Computed values

| Formula | Symmetry | System | Method | Formation energy of a 5 nm particle, from slabs that a learned potential relaxed and DFT didn't [eV per atom] |
|---|---|---|---|---|
| ScNb3P6O24 | R3, No. 146 | face: (1 0 4) | r²SCAN+rVV10, with faces that a learned potential relaxed and DFT didn't | -2.599 |